MgCd3F8 (Immm) by optB86b-vdW (remark: doubtful: it includes the strain energy of another functional's geometry) => mixing energy relative to MgF2 and CdF2 in the P42/mnm structure 16.71 meV atom⁻¹